amorphous Zr70B30 | r2SCAN (remark: a learned potential made the glass; not converged) | thermopower at 300 K: 2.2 μV/K